Task: estimate the r2SCAN result for CaAg2Al [Pnma].
Answer: unscreened plasma energy of free electrons 3.38 eV, least unscreened plasma energy over polarisations 2.40 eV, lowest plasmon 9.65 eV, plasmonic quality −ε1/ε2 at 633 nm 0.55, sunlight absorbed by an opaque piece 34 % and daylight through a 10 nm film 25 %

Task: estimate the r2SCAN + spin-orbit coupling result for Sr2VN3 [C2/c].
Answer: undoped Seebeck coefficient (900 K) -359 μV/K

Task: estimate the r2SCAN+rVV10 result for Rb2AgSnBr5 [Cmc21].
Answer: electron effective mass 0.74 electron masses

Q: What does HSE06 + spin-orbit coupling give for AuSiAs [C2]?
A: The undoped Seebeck coefficient with scattering by density of states (600 K) is 129 μV/K and the undoped Seebeck coefficient with scattering by density of states (900 K) is 77 μV/K.

Task: estimate the HSE06+BSE result for ordered ScGa2Al0.5In0.5O6 [C2] (+2% uniaxial strain along [100]).
Answer: refractive index at 589 nm with excitons 2.013

Task: estimate the r2SCAN+rVV10 result for tantalum disulphide (TaS2) [C2/m].
Answer: resistivity times mean free path along worst axis 132 ×10⁻¹⁶ Ω m²

Task: estimate the r2SCAN result for Y10Sn3As3 [P-62m].
Answer: states at Fermi level with spin-orbit coupling 0.57 per eV per atom

Q: What does HSE06 give for S 2p3/2 core electrons in CuAu-ordered copper indium disulfide?
A: The binding energy from the valence band top is 161.25 eV.

Task: estimate the HSE06 result for TlSeS2 [P1].
Answer: theoretical least direct gap 1.82 eV, theoretical band gap with spin-orbit coupling 1.26 eV and theoretical least direct gap with spin-orbit coupling 1.76 eV

Q: What does r2SCAN+rVV10 give for C17H15CdNO6 [C2/c]?
A: The distance to the next valence band is 0.00 eV.

Task: estimate the r2SCAN result for Fe8Ga [I4/mmm].
Answer: formation energy 0.0 eV per atom

Q: What does r2SCAN give for a (0001) slab of MoNiP2 [P63/mmc] (top layer half a plane of Ni, then P)?
A: The tensile surface stress averaged over directions is 2.9 N/m.

Q: What does r2SCAN+rVV10 give for a-Ge19Si30Te14S37 (at.%) (remark: a learned potential made the glass)?
A: The density is 3.200 g/cm³, the Young's modulus is 27.283 GPa, the mean coordination is 2.970, the mean bond length is 2.342 Å and the formation energy is -0.257 eV/atom.

Q: What does r2SCAN give for a (1 0 0) slab of Ca4TeO7 [P21] (remark: perhaps lowered by a distortion)?
A: The surface energy is 1.2 J/m².

Task: estimate the r2SCAN result for Y3Rh4Ge4 [Immm].
Answer: interband ε2 (0.5 eV) 38, interband ε2 (0.75 eV) 32, interband ε2 (1 eV) 33, interband ε2 (1.25 eV) 33, interband ε2 (1.5 eV) 24 and interband ε2 (2 eV) 17

Q: What does HSE06 give for V3Al [P4/mmm] (-2.4% biaxial strain in the (100) plane)?
A: The lowest optical phonon at the zone centre (negative if imaginary) is 162.0 cm⁻¹.

Task: estimate the HSE06 result for CaZnOSe [P63mc] (on the lattice of CaZnOS).
Answer: theoretical smallest direct gap 3.456 eV

Q: What does PBEsol+DMFT at 600 K with a fixed double counting give for MnGaGe [P4/nmm]?
A: The magnetic ions' share of the states at the poorer edge of the gap by DMFT, taken as 0 if there is no gap or a wide band sets it is 0.00 % and the mean lasting moment of the Mn atoms by DMFT is 2.55 μB.

Task: estimate the r2SCAN+rVV10 result for SrPdAgSb2 [I-4m2].
Answer: states at the Fermi level per eV per atom of its element (Sr 4d) 0.17, states at the Fermi level per eV per atom of its element (Pd 4d) 0.23, states at the Fermi level per eV per atom of its element (Ag 4d) 0.051, states at the Fermi level per eV per atom of its element (Sb 5s) 0.027 and states at the Fermi level per eV per atom of its element (Sb 5p) 0.31

Task: estimate the r2SCAN result for Na3CmF8 [I4/mmm].
Answer: resistivity times mean free path along worst axis 830 ×10⁻¹⁶ Ω m² and spin polarisation of current 100 %

Task: estimate the r2SCAN result for Ni2PdGa3 [P4/mmm].
Answer: field gradient Vzz (Ni) 0.05 ×10²¹ V/m², field gradient's asymmetry (Ni) 0.00, quadrupole coupling size (Ni) 0.208 MHz, highest NQR line (Ni) 0.104 MHz, field gradient Vzz (Pd) 3.48 ×10²¹ V/m² and field gradient's asymmetry (Pd) 0.00

Q: What does r2SCAN + spin-orbit coupling give for SrIn2 [P63/mmc] (remark: The undoped crystal's own electrons and holes change the coefficient by 10 μV/K or more up to 10²⁰ per cm³ at 300 K, up to 10²⁰ at 600 K and up to 10²⁰ at 900 K, and the second set's often at heavier doping and lower temperature too. Those values, of which some even have their sign reversed, hang on the overlap, and on giving electrons and holes the same relaxation time. r2SCAN can close a real gap. HSE06 gives these bands no gap)?
A: The undoped Seebeck coefficient (300 K) is -21 μV/K, the undoped Seebeck coefficient (600 K) is -45 μV/K and the undoped Seebeck coefficient (900 K) is -58 μV/K.

Task: estimate the HSE06 result for cesium tetrabromomanganate (Cs2MnBr4) [I4/mmm] (remark: not the ground state).
Answer: elastic constant C33 27.83 GPa, elastic constant C44 4.12 GPa, largest spin moment on one atom 4.686 μB, Poisson's ratio (Hill average) 0.302, longitudinal speed of sound in a polycrystal 2.479 km/s and transverse speed of sound in a polycrystal 1.319 km/s

Task: estimate the r2SCAN+rVV10 with HSE06 band edges result for Mg vacancy in MgTe [F-43m].
Answer: zero phonon line (electron capture at charge -1) 1.52 eV, relaxation energy (electron capture at charge -1) 0.48 eV, mean phonon energy (electron capture at charge -1) 25 meV, lower bound on the Huang Rhys factor (electron capture at charge -1) 18.9, classical barrier to nonradiative capture (electron capture at charge -1) 0.57 eV and emission peak if radiative (electron capture at charge -1) 1.04 eV

Q: What does HSE06 + spin-orbit coupling give for p-type conduction in AgCuZnGeTe4 [I-4]?
A: The Seebeck coefficient at 300 K (doping 1e+18 per cm³) is 335 μV/K, the Seebeck coefficient at 300 K (doping 1e+19 per cm³) is 208 μV/K, the Seebeck coefficient at 300 K (doping 1e+20 per cm³) is 79 μV/K and the Seebeck coefficient at 300 K (doping 1e+21 per cm³) is 28 μV/K.

Q: What does r2SCAN give for Hf2CoPd [C2/m]?
A: The field gradient Vzz (Co) is 6.91 ×10²¹ V/m², the field gradient's asymmetry (Co) is 0.61, the quadrupole coupling size (Co) is 70.2 MHz, the highest NQR line (Co) is 14.4 MHz, the field gradient Vzz (Pd) is -7.82 ×10²¹ V/m² and the field gradient's asymmetry (Pd) is 0.25.

Task: estimate the r2SCAN result for V2O5 [Fdd2].
Answer: strongest Raman line 1077 cm-1, strongest Raman line percent of area 15, strongest Raman line efficiency 96 ×10⁻⁹ per cm per sr, total Raman efficiency 630 ×10⁻⁹ per cm per sr and mean electronic permittivity 3.12
As measured, V2O5 (Pmmn) has an electronic permittivity of 4.

Task: estimate the r2SCAN+U result for BaFe2(PO4)2 [P1] (at 300 K).
Answer: lattice thermal conductivity within one 100 nm grain (a) 2.9 W/(m K), lattice thermal conductivity within one 100 nm grain (b) 3.0 W/(m K) and lattice thermal conductivity within one 100 nm grain (c) 1.5 W/(m K)

Q: What does HSE06 + spin-orbit coupling give for Cs2PtC2 [P-3m1]?
A: The undoped conductivity over relaxation time (900 K) is 0.0016 ×10¹⁸ per Ω m s.

Q: What does LDA give for AgAlSTe [I212121]?
A: The hole mass (harmonic mean over directions) is 0.506 m_e.

Q: What does r2SCAN give for potassium beryllium phosphate (KBePO4) [Pna21] (remark: signs depend on the cell's orientation)?
A: The Pockels coefficient (r42) is -0.81 pm/V, the Pockels coefficient (r23) is -0.77 pm/V, the Pockels coefficient (r13) is 0.50 pm/V, the Pockels coefficient (r33) is 0.39 pm/V and the Pockels coefficient (r51) is 0.11 pm/V.

Q: What does PET-MAD-S 1.6 (machine-learned potential) give for Ca2Cu4SeS3 [Cm]?
A: The shear modulus (Hill average) is 32.45 GPa, the Young's modulus (Hill average) is 85.04 GPa, the highest zone-centre vibration of the computed cell is 301.1 cm⁻¹, the energy of mixing from CaCu2S2 and CaCu2Se2 in the P-3m1 structure is 5.840 meV/atom, the Poisson's ratio (Hill average) is 0.310 and the longitudinal speed of sound in a polycrystal is 4.977 km/s.